tetragonal La2SbTe3 (No. 129)
functional: r2SCAN+rVV10
bulk modulus: 58 GPa

monoclinic Sr2PdSi2 (No. 12)
functional: r2SCAN
nearest neighbours (Si–Si): 2.32 Å
nearest neighbours (Pd–Si): 2.51 Å
nearest neighbours (Sr–Si): 3.14 Å